Task: estimate the PET-OMAD-S+D3(BJ) (machine-learned potential) result for In<sub>3</sub>GaPAs<sub>3</sub> (R3m).
Answer: unit cell volume (hexagonal axes) 609.3 Å³ and number of formula units Z 3

Task: estimate the r²SCAN result for MnRu<sub>4</sub>Al<sub>3</sub> (P4/mmm).
Answer: unit cell volume (8 atoms) 105.5 Å³ and volume per atom 13.19 Å³

Q: What does r²SCAN give for B1 lead selenide?
A: The unit cell volume (Z = 4) is 235.8 Å³ and the volume per atom is 29.47 Å³.

Q: What does r²SCAN give for LaZrTaO<sub>6</sub> (P321)?
A: The unit cell volume is 371.2 Å³ and the number of formula units Z is 3.

Task: estimate the r²SCAN result for BaIr (Pnma).
Answer: unit cell volume 245.3 Å³ and number of atoms in the cell 8

Task: estimate the r²SCAN result for GdCu<sub>2</sub>Sn<sub>2</sub> (P4/nmm).
Answer: unit cell volume 204.2 Å³, number of formula units Z 2 and volume per atom 20.42 Å³

Task: estimate the MACE-MPA-0 (machine-learned potential) result for NaICl<sub>2</sub> (C2/c).
Answer: unit cell volume (Z = 4) 540.9 Å³ and volume per atom 33.80 Å³

Q: What does GGA-PBEsol give for Co2InP (Pmmn)?
A: The unit cell volume (Z = 2) is 109.1 Å³.

Q: What does rev-vdW-DF2 give for CuP<sub>2</sub>VSe<sub>6</sub> (C2)?
A: The unit cell volume is 441.7 Å³ and the number of atoms in the cell is 20.

Q: What does HSE give for Al<sub>2</sub>CTe (I-42d)?
A: The unit cell volume is 296.3 Å³ and the number of atoms in the cell is 16.

Q: What does MACE-MPA-0 (machine-learned potential) give for HfSi<sub>4</sub>C<sub>3</sub>Ge<sub>2</sub> (I-4m2)?
A: The unit cell volume is 302.4 Å³ and the number of formula units Z is 2.

Q: What does rev-vdW-DF2 give for Mn<sub>2</sub>SbBr (R3m)?
A: The unit cell volume (hexagonal axes) is 269.3 Å³ and the number of atoms in the cell is 12.